DFT results

Calculations on Li2Ti6O13 [C2/m] with r2SCAN meta-GGA yield a mean phonon frequency ⟨ω⟩ for Li atoms of 347 cm-1, a mean phonon frequency ⟨ω⟩ for Ti atoms of 321 cm-1 and a mean phonon frequency ⟨ω⟩ for O atoms of 436 cm-1.

With r2SCAN meta-GGA, we obtain for tetragonal Al$_4$CON$_2$ [I-42m, no. 121] a mean phonon frequency ⟨ω⟩ for Al atoms of 412 cm-1, a mean phonon frequency ⟨ω⟩ for C atoms of 719 cm-1, a mean phonon frequency ⟨ω⟩ for O atoms of 449 cm-1 and a mean phonon frequency ⟨ω⟩ for N atoms of 609 cm-1.

Calculations on trigonal Rb$_2$LiCoH$_6$ [P-3m1, no. 164] with r2SCAN meta-GGA yield a mean phonon frequency ⟨ω⟩ for Rb atoms of 74 cm-1, a mean phonon frequency ⟨ω⟩ for Li atoms of 387 cm-1, a mean phonon frequency ⟨ω⟩ for Co atoms of 218 cm-1 and a mean phonon frequency ⟨ω⟩ for H atoms of 1070 cm-1.

With r²SCAN+U, we obtain for tetragonal BiCrTiO$_6$ [P4$_2$nm, no. 102] a mean phonon frequency ⟨ω⟩ for Bi atoms of 153 cm-1, a mean phonon frequency ⟨ω⟩ for Cr atoms of 305 cm-1, a mean phonon frequency ⟨ω⟩ for Ti atoms of 281 cm-1 and a mean phonon frequency ⟨ω⟩ for O atoms of 436 cm-1.

With r²SCAN+rVV10, we obtain for rhombohedral K$_4$HgAs$_2$ [R-3m, no. 166] a mean phonon frequency ⟨ω⟩ for K atoms of 100 cm-1, a mean phonon frequency ⟨ω⟩ for Hg atoms of 70 cm-1 and a mean phonon frequency ⟨ω⟩ for As atoms of 118 cm-1.

Calculations on Sr2ScF7 [P21/c] with r2SCAN meta-GGA yield a mean phonon frequency ⟨ω⟩ for Sr atoms of 142 cm-1, a mean phonon frequency ⟨ω⟩ for Sc atoms of 308 cm-1 and a mean phonon frequency ⟨ω⟩ for F atoms of 277 cm-1.

Calculations on CsAg(NO3)2 [C2/m] with r2SCAN meta-GGA yield a mean phonon frequency ⟨ω⟩ for Cs atoms of 54 cm-1, a mean phonon frequency ⟨ω⟩ for Ag atoms of 72 cm-1, a mean phonon frequency ⟨ω⟩ for N atoms of 926 cm-1 and a mean phonon frequency ⟨ω⟩ for O atoms of 459 cm-1.

With r2SCAN meta-GGA, we obtain for cubic ZnCo$_2$Te$_4$ [Fd-3m, no. 227] an average phonon frequency of 157 cm-1, a first-moment Debye temperature of 301 K, a largest gap in the vibrational density of states (VDOS) of 32 cm-1, a vibrational zero-point energy of 29.1 meV per atom and a heat capacity per unit mass at constant volume and 298 K of 0.238 kJ/(kg K).